Computed values

We ran the study of doping limits (r²SCAN+rVV10, against HSE06's band edges) on dipotassium triselenide [Cmc2_1] and found that its p-type Fermi-level pinning energy above the valence-band maximum is -0.50 eV.
When CuHf2N3 [R-3m] is calculated with the study of doping limits (r²SCAN, against HSE06's band edges), the p-type Fermi-level pinning energy above the valence-band maximum is 0.51 eV and the n-type doping limit below the CBM is 0.24 eV.